According to r2SCAN+rVV10, a Pm-3m KTaO3(100)/I-4 Cu2ZnSnS4(100) stack has a work per unit area to separate the interface into two free surfaces of 0.386 J/m², a shortest nearest-neighbor distance across the interface of 1.67 angstrom and an interfacial dipole shift of -3.45 eV.